DFT results

BaP15 (P-1) was studied in r²SCAN+rVV10, where its phonon contribution to the entropy (T = 50 K) equals 45 J/(mol K), its phonon contribution to the entropy (T = 100 K) equals 125 J/(mol K), its phonon contribution to the entropy (T = 200 K) equals 283 J/(mol K), its phonon contribution to the entropy (T = 298 K) equals 410 J/(mol K), its phonon contribution to the entropy (T = 600 K) equals 666 J/(mol K) and its phonon contribution to the entropy (T = 1000 K) equals 864 J/(mol K).

MgYPdAu intermetallic (F-43m, No. 216) was studied in PET-OMAD-S (machine-learned potential), where its lowest optical-branch frequency at the BZ center (negative for an imaginary mode) equals 66.06 1/cm, its α<sub>V</sub>/3 (300 K) equals 16.82 10⁻⁶/K, its Grüneisen parameter at room temperature equals 2.229, its Cp (300 K) equals 99.40 J/(mol K) and its third-law entropy at 298.15 K equals 173.08 J/(mol K).

Within r²SCAN+rVV10, harmonic, KBaPdTaO<sub>6</sub> (F-43m, No. 216) is found to have an upper-to-lower edge frequency ratio of the lowest phonon band gap (r2SCAN, 1 if no gap) of 1.23, an E<sub>ZPE</sub> (r2SCAN) of 60.4 meV per atom and a S<sub>vib</sub>(298 K, r2SCAN) of 210 J/(mol K).

Within a learned potential, harmonic, at constant volume, without any electrons' part, on a structure that the potential relaxed and DFT didn't, Zr<sub>2</sub>Si (zirconium silicide) (I4/mcm, No. 140) is found to have a harmonic phonon heat capacity at 298 K calculated with a machine-learned potential of 68.1 J/(mol K).

Within r²SCAN+rVV10, LaSn2Bi2 (Cmcm) is found to have a formation energy relative to the convex hull of 90 meV per atom, an E<sub>coh</sub> of 3.69 eV atom⁻¹, a total DOS at the Fermi energy of 0.56 per eV per atom, an unrenormalized Sommerfeld coefficient γ<sub>0</sub> of 6.60 mJ/(mol K²), a crystallographic density D<sub>x</sub> of 8.94 g/cm³ and a formation enthalpy with spin-orbit coupling of -0.448 eV atom⁻¹.

PdSn intermetallic (P6/mmm, No. 191) (at the lattice parameters of AgSn) was studied in PBEsol+DMFT, where its γ<sub>el</sub> equals 2.950 mJ/(mol K²).

Within DFT (r2SCAN), Li<sub>3</sub>Rh<sub>2</sub>Ga<sub>3</sub> intermetallic (R3m, No. 160) is found to have a formation energy relative to the convex hull of 0.0 meV per atom, an E<sub>coh</sub> of 3.58 eV atom⁻¹, a total DOS at the Fermi energy of 0.34 per eV per atom, an unrenormalized Sommerfeld coefficient γ<sub>0</sub> of 6.40 mJ/(mol K²) and a crystallographic density D<sub>x</sub> of 6.73 g/cm³.

Within DFT (r2SCAN), Y<sub>2</sub>CoRuZn intermetallic (Imm2, No. 44) is found to have a formation energy relative to the convex hull of 42 meV per atom, an E<sub>coh</sub> of 4.43 eV atom⁻¹, a total DOS at the Fermi energy of 0.66 per eV per atom, an unrenormalized Sommerfeld coefficient γ<sub>0</sub> of 7.80 mJ/(mol K²) and a crystallographic density D<sub>x</sub> of 6.93 g/cm³.

Within PBEsol+DMFT, Nb<sub>2</sub>CSb (R-3m, No. 166) is found to have a γ<sub>el</sub> of 7.492 mJ/(mol K²).

Ca3Ni3Al (Cmcm) was studied in DFT (r2SCAN), where its formation energy relative to the convex hull equals 41 meV per atom, its E<sub>coh</sub> equals 3.63 eV atom⁻¹, its total DOS at the Fermi energy equals 0.51 per eV per atom, its unrenormalized Sommerfeld coefficient γ<sub>0</sub> equals 8.33 mJ/(mol K²) and its crystallographic density D<sub>x</sub> equals 3.82 g/cm³.

Within DFT (r2SCAN), Pd<sub>5</sub>AlSe (palladium aluminum selenide) (P4/mmm, No. 123) is found to have a formation energy relative to the convex hull of 14 meV per atom, an E<sub>coh</sub> of 4.29 eV atom⁻¹, a total DOS at the Fermi energy of 0.52 per eV per atom, an unrenormalized Sommerfeld coefficient γ<sub>0</sub> of 8.54 mJ/(mol K²) and a crystallographic density D<sub>x</sub> of 9.61 g/cm³.

Within PBEsol+DMFT, BaIrRh2In4 (R-3m) (+4.5% biaxial strain in the (11-20) plane) is found to have a γ<sub>el</sub> of 11.544 mJ/(mol K²).

Within PBEsol+DMFT, Ti<sub>3</sub>Ir<sub>3</sub>Si<sub>2</sub>Ge (P-6, No. 174) is found to have a γ<sub>el</sub> of 21.609 mJ/(mol K²).

TiSb<sub>4</sub> (titanium antimonide) (Cmmm, No. 65) was studied in PBEsol+DMFT, where its γ<sub>el</sub> equals 12.115 mJ/(mol K²).

C<sub>13</sub>H<sub>14</sub>Cl<sub>2</sub>CoN<sub>2</sub> (Imm2, No. 44) was studied in r²SCAN+rVV10, where its constant-volume heat capacity at 50 K equals 74 J/(mol K), its constant-volume heat capacity at 100 K equals 128 J/(mol K), its constant-volume heat capacity at 200 K equals 218 J/(mol K), its constant-volume heat capacity at 298 K equals 298 J/(mol K), its constant-volume heat capacity at 600 K equals 493 J/(mol K) and its constant-volume heat capacity at 1000 K equals 618 J/(mol K).

Within DFT (r2SCAN), Zr6CuZn5 (Immm) is found to have a formation energy relative to the convex hull of 19 meV per atom, an E<sub>coh</sub> of 4.06 eV atom⁻¹, a total DOS at the Fermi energy of 0.58 per eV per atom, an unrenormalized Sommerfeld coefficient γ<sub>0</sub> of 16.4 mJ/(mol K²) and a crystallographic density D<sub>x</sub> of 7.13 g/cm³.

Pd5Pt6Sb (Immm) was studied in DFT (r2SCAN), where its formation energy relative to the convex hull equals 41 meV per atom, its E<sub>coh</sub> equals 4.88 eV atom⁻¹, its total DOS at the Fermi energy equals 1.21 per eV per atom, its unrenormalized Sommerfeld coefficient γ<sub>0</sub> equals 34.1 mJ/(mol K²), its crystallographic density D<sub>x</sub> equals 16.32 g/cm³ and its formation enthalpy with spin-orbit coupling equals -0.112 eV atom⁻¹.

Hf<sub>4</sub>Co<sub>2</sub>AsP (Pm, No. 6) was studied in DFT (r2SCAN), where its formation energy relative to the convex hull equals 47 meV per atom, its E<sub>coh</sub> equals 5.98 eV atom⁻¹, its total DOS at the Fermi energy equals 0.57 per eV per atom, its unrenormalized Sommerfeld coefficient γ<sub>0</sub> equals 10.80 mJ/(mol K²), its crystallographic density D<sub>x</sub> equals 11.78 g/cm³ and its formation enthalpy with spin-orbit coupling equals -0.838 eV atom⁻¹.

CuGaGe (F-43m) was studied in DFT-PBEsol, where its lowest optical-branch frequency at the BZ center (negative for an imaginary mode) equals 146.9 1/cm, its α<sub>V</sub>/3 (300 K) equals 16.66 10⁻⁶/K, its Grüneisen parameter at room temperature equals 1.888, its Cp (300 K) equals 74.40 J/(mol K) and its third-law entropy at 298.15 K equals 112.47 J/(mol K).

IrSi<sub>3</sub>As<sub>2</sub> (P1, No. 1) was studied in DFT (r2SCAN), where its constant-volume heat capacity at 50 K equals 23.4 J/(mol K), its constant-volume heat capacity at 100 K equals 63.6 J/(mol K), its constant-volume heat capacity at 200 K equals 110.4 J/(mol K), its constant-volume heat capacity at 298 K equals 129.0 J/(mol K), its constant-volume heat capacity at 600 K equals 144.0 J/(mol K) and its constant-volume heat capacity at 1000 K equals 147.6 J/(mol K).

CaRhF<sub>6</sub> (calcium rhodium fluoride) (R-3, No. 148) was studied in DFT (r2SCAN), where its constant-volume heat capacity at 50 K equals 39.2 J/(mol K), its constant-volume heat capacity at 100 K equals 86.4 J/(mol K), its constant-volume heat capacity at 200 K equals 142.4 J/(mol K), its constant-volume heat capacity at 298 K equals 167.2 J/(mol K), its constant-volume heat capacity at 600 K equals 190.4 J/(mol K) and its constant-volume heat capacity at 1000 K equals 196.0 J/(mol K).

The (110) facet of RhCo intermetallic (P4/mmm, No. 123) (9.2-Å-thick slab) was studied in PBEsol+DMFT, where its γ<sub>el</sub> equals 35.28 mJ/(mol K²).

Ti2GaC MAX phase (P63/mmc) was studied in DFT (r2SCAN), where its phonon contribution to the entropy (T = 50 K) equals 5.2 J/(mol K), its phonon contribution to the entropy (T = 100 K) equals 21.2 J/(mol K), its phonon contribution to the entropy (T = 200 K) equals 56.0 J/(mol K), its phonon contribution to the entropy (T = 298 K) equals 84.8 J/(mol K), its phonon contribution to the entropy (T = 600 K) equals 146.0 J/(mol K) and its phonon contribution to the entropy (T = 1000 K) equals 194.8 J/(mol K).

HfCuGaAl intermetallic (Pmmm, No. 47) was studied in DFT (r2SCAN), where its lowest optical-branch frequency at the BZ center (negative for an imaginary mode) equals 109.1 1/cm, its α<sub>V</sub>/3 (300 K) equals 11.89 10⁻⁶/K, its Grüneisen parameter at room temperature equals 1.828, its Cp (300 K) equals 96.28 J/(mol K) and its third-law entropy at 298.15 K equals 134.24 J/(mol K).